First-principles data

Within r2SCAN meta-GGA, monoclinic NaVO2F2 (P2_1) (remark: signs depend on the cell's orientation) is found to have a piezoelectric strain coefficient (d14) of 0.4 pC/N, a piezoelectric strain coefficient (d16) of -0.1 pC/N, a piezoelectric strain coefficient (d21) of -15.6 pC/N, a piezoelectric strain coefficient (d22) of 31.4 pC/N, a piezoelectric strain coefficient (d23) of -4.2 pC/N and a piezoelectric strain coefficient (d25) of -2.8 pC/N.

monoclinic BAl2N3 (Cc) (-1% (100) biaxial strain) was studied in DFT (PBEsol), where its static permittivity equals 9.

tetragonal La5ZnGa2 (I4/mcm) was studied in r2SCAN meta-GGA, where its bulk modulus equals 39 GPa.

orthorhombic Y2Si3 (Cmcm) was studied in r2SCAN meta-GGA, where its volume equals 20 Å³/atom.

RbPbMgCl6 (P-31c) was studied in r²SCAN+rVV10, where its energy of formation equals -1.7 eV/atom.

rhombohedral V2S3 (vanadium sesquisulfide) (R-3c) (under 2 GPa) was studied in r2SCAN meta-GGA, where its lowest optical phonon at the zone centre (negative if imaginary) equals 120.2 cm⁻¹.

tetragonal ordered Ca2Mg0.5Zn2.5 (P4/mmm) was studied in r2SCAN meta-GGA, where its states at the Fermi level equals 0.57 per eV per atom.

Ag8Al (I4/mmm) was studied in PBEsol+D3(BJ), where its density of states within about 0.2 eV of the Fermi level equals 0.284 states/eV per atom.

tetragonal AgZn2AlTe4 (I-42m) was studied in r²SCAN and r²SCAN+rVV10 (remark: signs depend on the cell's orientation), where its ions' part of the Pockels coefficient (r41) equals 0.39 pm/V and its ions' part of the Pockels coefficient (r63) equals 0.21 pm/V.

monoclinic Cu2PuO2(PO4)2 (C2/m) was studied in r²SCAN+U, where its volume equals 13 Å³/atom.

Within HSE06+SOC, monoclinic CoSbP (P2_1/c) is found to have a undoped Seebeck coefficient (best conducting, 300 K) of 195 μV/K, a undoped Seebeck coefficient (best conducting, 600 K) of 159 μV/K, a undoped Seebeck coefficient (best conducting, 900 K) of 160 μV/K, a undoped Seebeck coefficient (second, 300 K) of 492 μV/K, a undoped Seebeck coefficient (second, 600 K) of 297 μV/K and a undoped Seebeck coefficient (second, 900 K) of -186 μV/K.

monoclinic Li6NICl2 (C2/m) was studied in r2SCAN meta-GGA, where its distance to the next valence band equals 0.00 eV.

orthorhombic NaIn2F7 (Cmmm) was studied in r2SCAN meta-GGA, where its energy above hull equals 51 meV/atom, its cohesive energy equals 4.01 eV/atom and its density equals 4.38 g/cm³.

cubic Co2Rh2Ga3Al (Pn-3m) was studied in r2SCAN meta-GGA, where its energy of formation equals -0.5 eV/atom.

Within B3PW91, orthorhombic Ag2SiTeSe2 (Cmc2_1) is found to have a computed band gap of 1.9 eV.

Within SevenNet-l3i5 (machine-learned potential), hexagonal SrCaOTe (P6_3mc) is found to have a lowest optical phonon at the zone centre (negative if imaginary) of 41.36 cm⁻¹.

Within r2SCAN meta-GGA, monoclinic ZrO2 (P21/c) is found to have a hydrostatic bulk modulus of 176 GPa. In experiments on it, the bulk modulus is 210 GPa (ZrO2 type, 7-coordinated).

rhombohedral KTl2InCl6 (R-3) was studied in r²SCAN+rVV10, where its electron mass (in the ab plane) equals 4.4 m_e and its electron mass (along c) equals 1.4 m_e.

C12H12Cl2N2O4S (P-1) was studied in r²SCAN+rVV10, where its electrons per atom (filled shells, N 2p) equals 4.0, its band centre from the valence band top (filled shells, N 2p) equals -7.35 eV, its electrons per atom (filled shells, S 3p) equals 1.2, its band centre from the valence band top (filled shells, S 3p) equals -5.71 eV, its electrons per atom (filled shells, Cl 3p) equals 5.0 and its band centre from the valence band top (filled shells, Cl 3p) equals -3.17 eV.

The Mg–Si complex (Mg_Zn–Si_Zn) in wurtzite zinc(II) oxide was studied in r2SCAN meta-GGA, where its binding energy (positive if they attract) (Mg_Zn(0) + Si_Zn(+2) → Mg_Zn–Si_Zn(+2)) equals -0.01 eV.

Within Boltzmann equation in r²SCAN, tetragonal Tl2Sr2Pb2Mg3Ge4Se16 (I-42d) (temperature: 300) is found to have a mean lattice thermal conductivity at 300 K by the Boltzmann equation in r2SCAN of 0.35 W/(m K), a lattice thermal conductivity in its worst direction at 300 K by the Boltzmann equation in r2SCAN of 0.33 W/(m K), a ratio of the best direction's lattice thermal conductivity to the worst's at 300 K by the Boltzmann equation in r2SCAN of 1.08, a mean width of the phonons, as a share of their frequency, in r2SCAN at 300 K of 4.6 % and a share of the lattice thermal conductivity that is tunnelling between modes in r2SCAN at 300 K of 59 %.

RbKPu2Cl8 (P2/m) was studied in r²SCAN+rVV10, where its volume equals 33 Å³/atom.

NiSb(0001) on top of body-centered cubic W(111) was studied in r²SCAN+rVV10, where its shortest distance across equals 2.37 Å and its contact potential equals 0.234 eV.

YZrPb (P4/nmm) was studied in r2SCAN meta-GGA, where its plasma frequency equals 1.84 eV, its rms Fermi velocity equals 2.36 ×10⁵ m/s, its resistivity times mean free path equals 38.6 ×10⁻¹⁶ Ω m², its lowest plasma frequency equals 1.14 eV, its highest plasma frequency equals 2.11 eV and its resistivity times mean free path along best axis equals 30.4 ×10⁻¹⁶ Ω m².